{"formula": "tetragonal AgMnSe2", "sg": "I-42d", "xc": "DFT (PBEsol)", "remark": "not the ground state", "formation energy [eV per atom]": -0.14}
{"formula": "trigonal MnTe3Zn2", "sg": "P3m1", "xc": "r2SCAN+rVV10", "electrons per atom (filled shells, Zn 3d)": 10, "band centre from the valence band top (filled shells, Zn 3d) [eV]": -6.97, "electrons per atom (filled shells, Mn 3d)": 5.4, "band centre from the valence band top (filled shells, Mn 3d) [eV]": -3.07, "electrons per atom (filled shells, Te 5s)": 1.9, "band centre from the valence band top (filled shells, Te 5s) [eV]": -11.14}
{"formula": "hexagonal MgRh5", "sg": "P-62m", "xc": "hybrid DFT (HSE06)", "volume [Å³ per atom]": 13.9}
{"formula": "orthorhombic CoGa2", "sg": "Fddd", "xc": "DFT (r2SCAN)", "remark": "metallic, and in good metals electrons carry most of the heat", "bulk over shear modulus": 2.25, "longitudinal sound speed [km/s]": 4.78, "transverse sound speed [km/s]": 2.53, "mean sound speed [km/s]": 2.82, "Debye temperature [K]": 348, "minimum lattice thermal conductivity [W/(m K)]": 0.94}